Calculated properties

| formula | symmetry | system | theory | remark | result |
|---|---|---|---|---|---|
| orthorhombic BaPd2Zn5 | Immm | - | r2SCAN | - | Im ε_inter at ħω = 3 eV 5.2; Im ε_inter at ħω = 5 eV 4.3 |
| triclinic Sm2Zn(SO4)2(TeO3)2 | P-1 | - | r2SCAN | - | 1D u_rms(Sm) at 0 K 0.033 Å; 1D u_rms(Zn) at 0 K 0.043 Å; 1D u_rms(Te) at 0 K 0.035 Å; 1D u_rms(S) at 0 K 0.042 Å; 1D u_rms(O) at 0 K 0.062 Å |
| MgB2C2 | Pnnm | - | PBEsol | - | softest optical mode frequency at q = 0 (negative if unstable) 145.3 cm⁻¹; mean electronic dielectric constant ε∞ 8.776; static refractive index n(0) averaged over directions 2.962 |
| tetragonal AlVO4 | I-4 | molybdenum substitutional on vanadium (Mo_V) | HSE06 | - | (+/0) defect level above the top of the valence band 3.67 eV; (+/0) defect level below the bottom of the conduction band 1.35 eV |
| orthorhombic Cs2MnPo2 | Ibam | - | r²SCAN+rVV10 | - | largest spin magnetic moment in an atom-centered sphere 4.40 Bohr magnetons |
| triclinic Si4S7O | P1 | - | HSE06 | - | maximum first-shell O–neighbour separation r_max 1.648 Å |
| hexagonal LaNiAl | P-6m2 | - | optB88-vdW | - | DOS near EF (about ±0.2 eV) 0.958 states/eV per atom; average vF 3.549 10⁵ m/s; elastic tensor component C11 83.58 GPa; elastic tensor component C12 104.5 GPa; elastic tensor component C13 55.99 GPa; elastic tensor component C33 80.80 GPa |
| trigonal Ba2Zn2Ga2Cr7Sn2O22 | P-3m1 | - | r²SCAN+U | - | rms vibrational amplitude of chromium in the c direction at 298 K 0.060 Å; root mean square atomic displacement (Cr, ⊥ c, 298 K) 0.054 Å; rms vibrational amplitude of tin in the c direction at 298 K 0.058 Å; root mean square atomic displacement (Sn, ⊥ c, 298 K) 0.054 Å; rms vibrational amplitude of oxygen in the c direction at 298 K 0.075 Å; root mean square atomic displacement (O, ⊥ c, 298 K) 0.073 Å |
| Fm-3m Pt(100) on Fm-3m LiH(100) | - | - | r²SCAN+rVV10 | this method failed a lab check: work of separation | W_sep 3.09 J/m^2 |
| Péligot's salt (KCrO3Cl) | - | - | HSE06 | - | computed smallest direct gap 4.35 eV; computed energy gap including spin-orbit interaction 4.35 eV |
| rhombohedral CuScSi2O6 | R32 | - | SevenNet-0 (machine-learned potential) | without LO-TO splitting | highest phonon wavenumber at q = 0 (without LO–TO splitting) 808 cm⁻¹ |
| Cu2Be5SiO8 | P2/m | - | r²SCAN+U | - | volume 7.8 Å^3/atom |